Calculated properties

tetragonal rutile O2Sn, uniaxially strained by +1% along [001] / GW (G0W0@PBE) / computed smallest valence-to-conduction band gap at the same k-point: 2.299 eV; vs expt.: unstrained O2Sn (tetragonal, P42/mnm): band gap = 3.6 eV
rock-salt CaS [Fm-3m] / r2SCAN / computed smallest valence-to-conduction band gap at the same k-point: 3.647 eV; vs expt.: smallest direct gap = 5.3 eV